| Compound | Space group | Theory | Magnetic moment [μB/formula unit] |
|---|---|---|---|
| Zr5Ge3 | P63/mcm | r2SCAN | 0.00 |
| UAuSn | P6̄m2, hexagonal | r2SCAN | 0.00 |